At the r2SCAN+U level, RbNa2Fe3(P2O7)2Cl (C2/c) shows an average Bader charge of Rb of 0.90 e, an average Bader charge of Na of 0.90 e, an average Bader charge of Fe of 1.53 e, an average Bader charge of P of 3.87 e, an average Bader charge of O of -1.57 e and an average Bader charge of Cl of -0.75 e.
At the r²SCAN level, Ca2K3O6Ta (C2/m) shows an average Bader charge of K of 0.81 e, an average Bader charge of Ca of 1.55 e, an average Bader charge of Ta of 2.95 e and an average Bader charge of O of -1.41 e.
According to r2SCAN+rVV10, Na3NbSe6Tl2 (C2/m) has an average Bader charge of Na of 0.86 e, an average Bader charge of Tl of 0.71 e, an average Bader charge of Nb of 1.82 e and an average Bader charge of Se of -0.97 e.
At the r2SCAN+U level, F12NaNi3Rb4 (Im-3m) shows an average Bader charge of Rb of 0.90 e, an average Bader charge of Na of 0.90 e, an average Bader charge of Ni of 1.57 e and an average Bader charge of F of -0.77 e.
At the r2SCAN+U level, Cr3FeO24P6 (P1) shows an average Bader charge of Fe of 2.11 e, an average Bader charge of Cr of 2.27 e, an average Bader charge of P of 3.90 e and an average Bader charge of O of -1.35 e.
According to r2SCAN+rVV10, Bi3Sc4Te (Cmmm) has an average Bader charge of Sc of 1.55 e, an average Bader charge of Bi of -1.59 e and an average Bader charge of Te of -1.42 e.
According to r²SCAN, Ge3Hf3Ni (C2/m) has an average Bader charge of Hf of 1.45 e, an average Bader charge of Ni of -0.75 e and an average Bader charge of Ge of -1.19 e.
According to r2SCAN+rVV10, zirconium(II) chloride (P-1) has an average Bader charge of Zr of 1.41 e and an average Bader charge of Cl of -0.71 e.
According to r²SCAN, CuLa2P3Pd4 (P-4m2) has an average Bader charge of La of 1.64 e, an average Bader charge of Pd of -0.39 e, an average Bader charge of Cu of 0.05 e and an average Bader charge of P of -0.59 e.
At the r²SCAN level, Na2Y3(TeO3)4Cl3 (C2/c) shows an average Bader charge of Na of 0.89 e, an average Bader charge of Y of 2.32 e, an average Bader charge of Te of 2.33 e, an average Bader charge of Cl of -0.77 e and an average Bader charge of O of -1.31 e.
According to r2SCAN+rVV10, C3H4N4 (P21/c) has an average Bader charge of C of 0.91 e, an average Bader charge of H of 0.30 e and an average Bader charge of N of -0.99 e.
At the r2SCAN+U level, Li3MgNi3O8 (P1) shows an average Bader charge of Li of 0.91 e, an average Bader charge of Mg of 1.73 e, an average Bader charge of Ni of 1.50 e and an average Bader charge of O of -1.12 e.